First-principles data

wurtzite-derived Zn2PN3 by r²SCAN → volume of the unit cell 250.6 Å³, number of formula units Z 4
stannite Cu2CdSnS4 in I-42m by HSE → volume of the unit cell (Z = 2) 345.1 Å³, volume per atom 21.57 Å³
tetragonal ScHf4Rh5 in #123 by r²SCAN → volume of the unit cell (10 atoms) 171.4 Å³, volume per atom 17.14 Å³
tetragonal Ba3CaMg2 in #123 by PET-OMat-S (machine-learned potential) → volume of the unit cell 275.2 Å³, number of atoms in the cell 6, volume per atom 45.87 Å³
orthorhombic HfAlSi in #43 by GGA-PBEsol → volume of the unit cell (24 atoms) 406.7 Å³
tetragonal Mg4GaSn in #123 by r²SCAN → volume of the unit cell 144.5 Å³, number of atoms in the cell 6, volume per atom 24.08 Å³
ZrV4Mo3 in P4/mmm by PET-OMat-S (machine-learned potential) → volume of the unit cell (8 atoms) 122.2 Å³
monoclinic PtTaS2Se2 in #12 by r2SCAN+D3(BJ) → volume of the unit cell (Z = 2) 253.2 Å³, volume per atom 21.10 Å³
hexagonal YFe4B in #191 by r²SCAN → volume of the unit cell (12 atoms) 157.4 Å³, volume per atom 13.12 Å³
hexagonal Li8TiO6 in #185 by LDA → volume of the unit cell 268.8 Å³, number of atoms in the cell 30, volume per atom 8.961 Å³
Zn2HgS3 in Cmc21 by Stillinger-Weber (force field) → volume of the unit cell 514.3 Å³, number of formula units Z 4
cubic Sn4Sb3As in #221 by PET-OMAD-S (machine-learned potential) → volume of the unit cell 216.1 Å³, number of formula units Z 1, volume per atom 27.02 Å³